* Al3As4In3N2 (P3m1, trigonal): LDA volume of the conventional unit cell 245.1 Å³, number of formula units Z 1